Rh3Ni5 (space group Cmmm) by DFT (LDA) (remark: doubtful) => magnetic moment 0.86 μB per formula unit
orthorhombic Al3Ti4V (space group Pmma) by DFT-r2SCAN => magnetic moment per formula unit 0.00 μB
K2ZnPdF6 (space group P4/mmm) by DFT-r2SCAN => magnetic moment per formula unit 0.00 μB
tetragonal Ge2Se5 (space group I4_1/acd) by r2SCAN+rVV10 => magnetic moment per formula unit 0.00 μB
trigonal AgAl5Cd7Ga27N32 (space group P3m1) by DFT-r2SCAN => net magnetic moment 0.00 μB per formula unit
orthorhombic Al3Mn2Ru (space group Pmma) by DFT-r2SCAN => magnetic moment 0.00 μB per formula unit
Na3GaP2 (space group Ibam) by DFT-r2SCAN => total spin moment 0.00 μB/formula unit
trigonal K3P (space group P-3c1) by HSEsol => magnetic moment 0.00 μB per formula unit
rhombohedral Fe2O6PbTi (space group R3) by DFT-HSE06 => magnetic moment 0.00 μB per formula unit
rhombohedral CsF6Np (space group R-3) by DFT-r2SCAN => net moment 2.0 μB/formula unit
tetragonal O6ScSi2 (space group I4/mcm) by DFT-r2SCAN (remark: the magnetic order is undecided) => magnetic moment 1.00 μB per formula unit
orthorhombic La4Ni3O10 (space group Cmce) by r2SCAN+U => total magnetic moment 4.00 μB per formula unit
rutile SnO2 (space group P42/mnm) by DFT-r2SCAN => magnetic moment 0.00 μB/formula unit
La2TiInO6 (space group R-3) by SCAN (remark: another spin order may be lower) => net moment 1.0 μB/formula unit
trigonal CrI6LiRb2 (space group P-3m1) by WC (remark: other calculations of this phase find no net moment) => magnetic moment per formula unit 3.0 μB
tetragonal CCo2RuSc (space group P4/mmm) by DFT-r2SCAN => total magnetic moment 0.00 μB/formula unit